| compound | symmetry | case | functional | remark | result |
|---|---|---|---|---|---|
| trigonal CaLaCu₂Si₂ | No. 164 | - | r2SCAN | - | resistivity × MFP, worst axis 153 ×10⁻¹⁶ Ω m² |
| hexagonal Ba₂LiAuAs₂ | No. 187 | - | r²SCAN+rVV10 | - | density of states N(E) averaged over approximately EF ± 0.2 eV 0.024 states/eV per atom |
| cubic ordered Sr₀.₅Ca₀.₅Au | No. 225 | - | HSE06 | - | bulk modulus 42 GPa |
| orthorhombic CrRuO₄ | No. 65 | - | r²SCAN+U | - | closest Cr–O contact distance 1.93 Å; closest Ru–O contact distance 1.94 Å |
| triclinic C₁₆H₁₈N₄Na₂O₁₂V₂ | No. 2 | - | HSE06 | - | calculated minimum direct band gap 2.42 eV; calculated E_gap with SO coupling 2.42 eV |
| trigonal Cs₃Pb₂MgF₉ | No. 164 | - | r2SCAN | - | calculated Eg 4.72 eV |
| CaCu3O4 | Pm-3n | - | r2SCAN | - | hull distance 0.0 meV atom⁻¹; atomization energy per atom 4.54 eV/atom; calculated density 5.74 g/cm³ |
| orthorhombic CaSc₂O₄ | No. 62 | - | HSE06 | - | magnetization M 0.00 μB/atom |
| orthorhombic SrPtO₃ | No. 63 | - | r²SCAN + SOC | The undoped crystal's own electrons and holes change the coefficient by 10 μV/K or more up to 10¹⁸ per cm³ at 900 K, and the second set's often at heavier doping and lower temperature too. Those values hang on the gap, and on giving electrons and holes the same relaxation time. r2SCAN usually makes a gap too narrow. HSE06 gives these bands a gap of 2.86 eV | intrinsic Seebeck coefficient at 900 K -186 μV K⁻¹ |
| orthorhombic CaMnO₂ | No. 59 | at 300 K | r²SCAN+U | - | frequency at 50% cumulative lattice thermal conductivity 69 cm⁻¹; frequency at 90% cumulative lattice thermal conductivity 292 cm⁻¹ |
| hexagonal Ti₂Ni₃Si | No. 194 | - | r2SCAN | - | ΔHf -0.64 eV/atom |
| tetragonal AgMg₂SnSe₄ | No. 121 | - | r²SCAN+rVV10 | - | plasma energy 1.17 eV; Fermi-surface rms average of vF 2.18 ×10⁵ m/s; interconnect figure of merit ρλ 86.2 ×10⁻¹⁶ Ω m²; minimum plasma frequency 0.82 eV; highest plasma frequency ωp in any direction 1.31 eV; electrical resistivity times electron mean free path (ρ·λ) for transport along the best axis 70.0 ×10⁻¹⁶ Ω m² |
| orthorhombic La₂CuSi₃ | No. 44 | - | r2SCAN | - | resistivity × MFP, worst axis 31.6 ×10⁻¹⁶ Ω m²; transport spin polarization -1 % |
| monoclinic Cs₂Be₂AsP | No. 8 | - | r²SCAN+rVV10 | - | average net Bader charge per Cs atom 0.74 e; average net Bader charge per Be atom 1.58 e; average net Bader charge per As atom -2.26 e; average net Bader charge per P atom -2.37 e |
| monoclinic Sr₂InSbO₆ | No. 14 | - | r2SCAN | - | magnetization M 0.00 μB/atom |
| hexagonal Lu₅Ni₁₉B₆ | No. 191 | - | r2SCAN | - | small-sphere absorption in water over the 400–700 nm range 18 μm²/μm³; small-sphere absorption in water over the 700–1350 nm range 4.4 μm²/μm³ |